Computed values

cubic Li2CuAs [F-43m, no. 216] / r²SCAN+rVV10 / formation enthalpy: -0.54 eV per atom